According to PET-OMat-S (machine-learned potential), CaCoNiP2 [I-4m2, tetragonal] has a unit cell volume of 142.1 Å³ and a number of atoms in the cell of 10. According to r2SCAN, Ta2WMo6 [C2/m, monoclinic] has a unit cell volume (18 atoms) of 290.1 Å³ and a volume per atom of 16.12 Å³. According to r2SCAN, CsCl-type TiNi has a unit cell volume (Z = 1) of 26.68 Å³ and a volume per atom of 13.34 Å³. At the PBE level, Ba2ScUO6 [Fm-3m] shows a unit cell volume (40 atoms) of 626.8 Å³. According to r²SCAN+U, KBa4Np3O12 [R-3, rhombohedral] has a unit cell volume (hexagonal axes, Z = 3) of 1038 Å³ and a volume per atom of 17.30 Å³. At the rVV10 level, La2SeO5 [Aem2, orthorhombic] shows a unit cell volume (64 atoms) of 1087 Å³. According to r2SCAN, HfSi2P4 [R3m, rhombohedral] has a unit cell volume (hexagonal axes, Z = 3) of 440.4 Å³. According to vdW-DF3-opt2, Ca10N4Se3S [P1, triclinic] has a unit cell volume of 381.7 Å³, a number of atoms in the cell of 18 and a volume per atom of 21.20 Å³.